the rubidium aluminum oxide RbAlO2 (Fd-3m) was studied in PET-MAD-S 1.6 (machine-learned potential), where its unit cell volume equals 515.6 Å³ and its number of atoms in the cell equals 32.
the tin rhenium fluoride SnReF6 (R-3) was studied in SevenNet-l3i5 (machine-learned potential), where its volume of the conventional unit cell (hexagonal axes, 24 atoms) equals 425.7 Å³.
Within PET-OMat-S+D3(BJ) (machine-learned potential), the cadmium lead tin sulfide Cd2Pb2SnS5 (R3m) is found to have a cell volume V (hexagonal axes, Z = 3) of 693.3 Å³.
Zr2Fe2Al intermetallic (Immm) was studied in GGA-PBEsol, where its unit cell volume (10 atoms) equals 157.3 Å³.
the thallium sodium iridium fluoride Tl2NaIrF6 (Fm-3m) was studied in HSE, where its cell volume equals 642.7 Å³ and its number of formula units Z equals 4.
C7H6O5 (P21/c) was studied in r2SCAN+rVV10, where its conventional cell volume equals 627.1 Å³ and its number of formula units Z equals 4.
alpha-AlBO4Pb was studied in optB88-vdW, where its conventional cell volume equals 326.5 Å³, its number of atoms in the cell equals 28 and its volume per atom equals 11.66 Å³.
Sn3As2Se (Immm) was studied in r²SCAN, where its cell volume (12 atoms) equals 296.5 Å³ and its volume per atom equals 24.71 Å³.
Within r²SCAN, wurtzite AlP (P63mc) is found to have a cell volume V of 82.28 Å³, a number of formula units Z of 2 and a volume per atom of 20.57 Å³.
BiHgOS (C2) was studied in GGA-PBEsol, where its conventional cell volume (Z = 4) equals 332.6 Å³.
InAl4P4N (Imm2) was studied in GGA-PBEsol, where its unit cell volume (20 atoms) equals 381.2 Å³.
Within LAK, the strontium iridium germanide SrIr2Ge2 (I4/mmm) is found to have a volume of the conventional unit cell of 196.6 Å³ and a number of formula units Z of 2.
corundum-type Ti2O3 (R-3c) was studied in r2SCANh, where its unit cell volume (hexagonal axes) equals 312.0 Å³, its number of formula units Z equals 6 and its volume per atom equals 10.40 Å³.
Ca2SSe2Sn (Imm2) was studied in r²SCAN, where its unit cell volume (12 atoms) equals 309.6 Å³ and its volume per atom equals 25.80 Å³.
the gallium silicide GaSi5 (P-3m1) was studied in GGA-PBEsol, where its cell volume V equals 88.39 Å³ and its number of atoms in the cell equals 6.
ordered Hf0.25Zr0.75Se2 (R-3m) was studied in MACE-MPA-0 (machine-learned potential), where its cell volume (hexagonal axes) equals 795.2 Å³, its number of atoms in the cell equals 36 and its volume per atom equals 22.09 Å³.